Ca3AsPO8 (space group R3m, rhombohedral) by MACE-MPA-0 (machine-learned potential) => cell volume V (hexagonal axes, 39 atoms) 487.9 Å³
CuV8O20 (space group Pmm2, orthorhombic) by r2SCAN => cell volume V (29 atoms) 372.9 Å³
BaAgCuS2 (space group I-4m2, tetragonal) by r2SCAN => cell volume V 210.4 Å³, number of atoms in the cell 10
GeF3 (space group P2_1/m, monoclinic) by PBE0 => cell volume V (Z = 4) 267.4 Å³
Co2GaAs (space group P21) by PBE => cell volume V (8 atoms) 100.9 Å³
Ge2Bi2S5 (space group P-3m1, trigonal) by rVV10 => cell volume V 218.4 Å³, number of atoms in the cell 9
MgSn2PbTe4 (space group P2/m) by PBE0 => cell volume V 250.5 Å³, number of atoms in the cell 8
Sc3Zn2Ga (space group P-3m1) by PET-MAD-S 1.6 (machine-learned potential) => cell volume V 111.3 Å³, number of formula units Z 1
NiSnF6 (space group R-3, rhombohedral) by r2SCAN => cell volume V (hexagonal axes, 24 atoms) 308.8 Å³
Y2CrNiGe4 (space group Amm2, orthorhombic) by r2SCAN (remark: not the ground state) => cell volume V 300.0 Å³, number of formula units Z 2
Na2HoScO4 (space group R-3m, rhombohedral) by optB86b-vdW => cell volume V (hexagonal axes, 24 atoms) 304.3 Å³, volume per atom 12.68 Å³
face-centered cubic elemental tantalum by PBEsol => cell volume V 72.55 Å³, number of atoms in the cell 4
Zn6SSeTe4 (space group Cm, monoclinic) by PET-MAD-S 1.6 (machine-learned potential) => cell volume V (24 atoms) 642.9 Å³
VFe2Ir (space group P4/mmm) by r2SCAN => cell volume V 51.36 Å³, number of formula units Z 1, volume per atom 12.84 Å³
LaTiBi3 (space group Pbcm, orthorhombic) by r2SCAN+rVV10 => cell volume V 574.8 Å³, number of formula units Z 4
Co2Pd (space group P-3m1, trigonal) by r2SCAN => cell volume V 36.96 Å³, number of formula units Z 1, volume per atom 12.32 Å³
Ru10Ir17 (space group F-43m, cubic) by r2SCAN => cell volume V (108 atoms) 1508 Å³
Ru2AlSi (space group Fm-3m, cubic) by r2SCAN => cell volume V (Z = 4) 202.2 Å³
Zr2Rh4AlSb (space group R-3m) by MACE-MPA-0 (machine-learned potential) => cell volume V (hexagonal axes, 24 atoms) 403.4 Å³
RbTlIn2Cl4 (space group P2/m, monoclinic) by PBEsol => cell volume V 257.1 Å³, number of formula units Z 1
calcium thioaluminate (space group I-4, tetragonal) by PBEsol => cell volume V 308.1 Å³, number of formula units Z 2
Sc3WMn8 (space group P1, triclinic) by r2SCAN => cell volume V 190.1 Å³, number of formula units Z 1
ScGaBr6 (space group Fm-3m) by r2SCAN => cell volume V 1110 Å³, number of atoms in the cell 32
zinc orthosilicate phase III by HSE06 => cell volume V 352.5 Å³, number of atoms in the cell 28
W3O5NH (space group P31m, trigonal) by r2SCAN+U => cell volume V (10 atoms) 116.7 Å³
Ta8Nb2Si5 (space group C2/m, monoclinic) by r2SCAN+rVV10 => cell volume V 522.8 Å³, number of formula units Z 2
Sc2InGaN4 (space group Pmm2) by PBEsol => cell volume V 89.28 Å³, number of formula units Z 1
MgV2O4 (space group P1, triclinic) by r2SCAN+U => cell volume V 448.6 Å³, number of formula units Z 6
W2O3(PO4)2 (space group P2_1/m, monoclinic) by r2SCAN => cell volume V (60 atoms) 771.6 Å³
Zr3Au2In (space group P4/mmm, tetragonal) by r2SCAN => cell volume V 121.8 Å³, number of formula units Z 1, volume per atom 20.31 Å³
Na2ThBr6 (space group P-31m) by PET-OMat-S+D3(BJ) (machine-learned potential) => cell volume V (9 atoms) 294.4 Å³
Li2Zn3Ga (space group R-3m, rhombohedral) by r2SCAN => cell volume V (hexagonal axes) 282.1 Å³, number of atoms in the cell 18